Simulation summary

With LDA, we obtain for ZrInN2 [P4/mmm, No. 123] (superlattice with 1/1 periodicity) an enthalpy of formation of -1.12 eV per atom. Calculations on Rb2WCl6 [Fm-3m] with PBE yield an enthalpy of formation of -1.39 eV per atom. As measured, Rb2WCl6 (Fm-3m) has a formation enthalpy of -1429 kJ/mol, or -1.646 eV/atom (single crystal, 298 K). With r2SCAN, we obtain for TiW2 [I4/mmm, No. 139] an enthalpy of formation of -0.03 eV per atom. Calculations on Sc2PCl2 [P-3m1] with r2SCAN+rVV10 yield an enthalpy of formation of -2.16 eV per atom. With r2SCAN+D4, we obtain for (PHClF)(PClF2) [P1, No. 1] an enthalpy of formation of -1.47 eV per atom. With r2SCAN, we obtain for BaSiS3 [P63/mmc, No. 194] an enthalpy of formation of -1.35 eV per atom. With PET-MAD-S 1.6 (machine-learned potential), we obtain for Os2Al3 [I4/mmm] an enthalpy of formation of -0.56 eV per atom. With r2SCAN, we obtain for Na2Fe2TeSe3 [C2] an enthalpy of formation of -0.69 eV per atom. Calculations on CsTaOF4 [P4/m, No. 83] with r2SCAN+rVV10 yield an enthalpy of formation of -3.44 eV per atom. Calculations on RaAsS3 [P21/c, No. 14] with r2SCAN+rVV10 yield an enthalpy of formation of -1.14 eV per atom. With PBE, we obtain for Zr3CN [R3m, No. 160] (remark: doubtful: it includes the strain energy of another functional's geometry) an enthalpy of formation of -1.12 eV per atom. With r2SCAN, we obtain for TlMgP3O9 [P-6c2, No. 188] an enthalpy of formation of -2.38 eV per atom. Calculations on LuAuSn [F-43m] with BEEF-vdW yield an enthalpy of formation of -0.69 eV per atom. Calculations on MnRhIr [P4mm, No. 99] with r2SCAN yield an enthalpy of formation of -0.30 eV per atom. Calculations on YAl4N5 [I4/m] with PBEsol yield an enthalpy of formation of -1.29 eV per atom. With rev-vdW-DF2, we obtain for Hg3NbF6 [P-31m, No. 162] an enthalpy of formation of -2.20 eV per atom. With r2SCAN, we obtain for Sc2PbC MAX phase an enthalpy of formation of -0.74 eV per atom. With PBEsol, we obtain for GaAlSb2 [R3m, No. 160] an enthalpy of formation of -0.11 eV per atom. With r2SCAN, we obtain for CaYAlO4 [I4mm] an enthalpy of formation of -3.51 eV per atom. Calculations on Hg3In2Se6 [C2, No. 5] with optB86b-vdW yield an enthalpy of formation of -0.30 eV per atom. Calculations on LaZrRh2 [Pm-3m, No. 221] with r2SCAN+rVV10 yield an enthalpy of formation of -0.68 eV per atom. Calculations on Li2TbO2 [I4/mmm] with r2SCAN yield an enthalpy of formation of -2.16 eV per atom. Calculations on TiNbAs [Pnma, No. 62] with r2SCAN yield an enthalpy of formation of -0.81 eV per atom. With PBEsol, we obtain for SnSiO4 [P2] an enthalpy of formation of -2.10 eV per atom. With r2SCAN, we obtain for Fe3AlC [R-3m, No. 166] an enthalpy of formation of -0.03 eV per atom. With HSEsol, we obtain for orthorhombic thallium monofluoride [Pbcm, No. 57] an enthalpy of formation of -1.70 eV per atom. In the lab, it shows a formation enthalpy of -324.7 kJ/mol (298 K). Calculations on Rb3Lu2Br9 [P-3m1] with PBE yield an enthalpy of formation of -1.82 eV per atom. With LDA, we obtain for GaAl2As3 [P3m1, No. 156] (remark: doubtful: it includes the strain energy of another functional's geometry) an enthalpy of formation of -0.44 eV per atom.